Al$_2$MnNi$_2$Pt$_2$Ti (P$\bar{4}$m2) by DFT (r2SCAN) => elastic constant (C11) 294 GPa, elastic constant (C12) 108 GPa, elastic constant (C13) 140 GPa, elastic constant (C33) 238 GPa, elastic constant (C44) 67.9 GPa, elastic constant (C66) 0.7 GPa
Mg$_{0.25}$Ni$_{1.75}$V$_2$O$_7$ (P2$_1$/c), substitutionally disordered alloy by r2SCAN+U => mean sizes of spin moments in atomic spheres (Ni) 1.68 μB